Simulation summary

When rhombohedral In<sub>2</sub>TeSe (No. 160) is calculated with PET-MAD-S 1.6+D3(BJ) (machine-learned potential), the volume of the conventional unit cell (hexagonal axes) is 386.4 Å³, the number of formula units Z is 3 and the volume per atom is 32.20 Å³.
When hexagonal Na<sub>2</sub>Se<sub>2</sub> (No. 194) is calculated with r²SCAN+rVV10, the cell volume is 197.7 Å³, the number of atoms in the cell is 8 and the volume per atom is 24.71 Å³.
When hexagonal Al<sub>12</sub>Ru<sub>4</sub>Y<sub>3</sub> (No. 194) is calculated with r2SCAN meta-GGA, the cell volume V is 634.2 Å³, the number of formula units Z is 2 and the volume per atom is 16.69 Å³.
When monoclinic SnBa<sub>4</sub>SiO<sub>8</sub> (No. 6) is calculated with MACE-MPA-0 (machine-learned potential), the unit-cell volume (14 atoms) is 274.0 Å³ and the volume per atom is 19.57 Å³.